Calculated properties

| Compound | Symmetry | Functional | Remark | Result |
|---|---|---|---|---|
| CoIn₅Lu | P4/mmm, no. 123 | PBEsol | - | conventional cell volume 147.1 Å³; number of formula units Z 1 |
| CsCl-type CoHf | - | vdW-DF3-opt2 | - | conventional cell volume (Z = 1) 30.40 Å³ |
| BaInPt₄ | F-43m, no. 216 | MS-PBEl | - | conventional cell volume 463.3 Å³; number of formula units Z 4; volume per atom 19.31 Å³ |
| CdO₂Zn | P3m1, no. 156 | PBE | - | conventional cell volume 58.54 Å³; number of atoms in the cell 4 |
| P₂Ru₂Se | Cmmm, no. 65 | r²SCAN+rVV10 | - | conventional cell volume (10 atoms) 152.1 Å³ |
| CuF₆MnRb | P-1, no. 2 | r2SCAN | - | conventional cell volume 273.4 Å³; number of atoms in the cell 18 |
| Al5SeP4 | R-3m | HSE06 | - | conventional cell volume (hexagonal axes, Z = 3) 499.6 Å³ |
| Br₂I₂Ir | I4₁22, no. 98 | r²SCAN+rVV10 | - | conventional cell volume 1250 Å³; number of atoms in the cell 40 |
| Cs₂Ge₃Se₈Zn | P2₁2₁2₁, no. 19 | LAK | - | conventional cell volume 1818 Å³; number of formula units Z 4 |
| HNaSe₂V₂ | P4/mmm, no. 123 | r²SCAN+rVV10 | - | conventional cell volume 105.2 Å³; number of atoms in the cell 6 |
| BaLa2ZrO6 | R-3 | r2SCAN | - | conventional cell volume (hexagonal axes, Z = 3) 517.2 Å³ |
| AgCoIrTi | P4₂22, no. 93 | r2SCAN | doubtful | conventional cell volume 235.6 Å³; number of formula units Z 4; volume per atom 14.72 Å³ |
| BaCsF₃ | R3c, no. 161 | PBE0+SOC | - | conventional cell volume (hexagonal axes) 758.1 Å³; number of atoms in the cell 30; volume per atom 25.27 Å³ |
| B₄BeV | Pmma, no. 51 | r2SCAN | - | conventional cell volume 93.96 Å³; number of atoms in the cell 12; volume per atom 7.830 Å³ |
| MgO₂Zn | P-4m2, no. 115 | PET-OMat-S (machine-learned potential) | - | conventional cell volume 98.60 Å³; number of formula units Z 2 |
| BaIn₂La₂ | P4/mbm, no. 127 | r2SCAN | - | conventional cell volume (Z = 2) 342.3 Å³; volume per atom 34.23 Å³ |
| Al₂N₄SnZn | Pm, no. 6 | r2SCAN | - | conventional cell volume (8 atoms) 95.40 Å³ |
| BaSrAgBi | F-43m | GAM | - | conventional cell volume (Z = 4) 612.9 Å³ |
| hexagonal Mn₅Si₃ | - | PBE0 | - | conventional cell volume 213.9 Å³; number of atoms in the cell 16 |
| 1T-vanadium diselenide | - | r²SCAN+rVV10 | - | conventional cell volume 61.54 Å³; number of formula units Z 1 |
| Se₂Te₂TiZr | P2/m, no. 10 | PBE+D3(BJ) | - | conventional cell volume 147.6 Å³; number of atoms in the cell 6 |
| CuMo₂Pt | Pmm2, no. 25 | LDA | - | conventional cell volume 55.98 Å³; number of formula units Z 1 |
| Hg4SnGeSe8 | C2 | PET-OMAD-S (machine-learned potential) | - | conventional cell volume 751.2 Å³; number of atoms in the cell 28; volume per atom 26.83 Å³ |
| AlHf₂Zr | Pmm2, no. 25 | PBEsol | - | conventional cell volume (Z = 1) 81.27 Å³; volume per atom 20.32 Å³ |